DFT results

Cu<sub>2</sub>HgO<sub>4</sub> in #88, valence-band holes | HSE06 with spin–orbit coupling | maximum PF/τ at 300 K: 11 ×10¹⁰ W/(m K² s) | maximum PF/τ at 600 K: 18 ×10¹⁰ W/(m K² s) | maximum PF/τ at 900 K: 21 ×10¹⁰ W/(m K² s)
ZnSnAsP in #9, n-type carriers | HSE06 with spin–orbit coupling | maximum PF/τ at 300 K with a Seebeck coefficient of at least 100 μV/K in magnitude: 1.1 ×10¹⁰ W/(m K² s)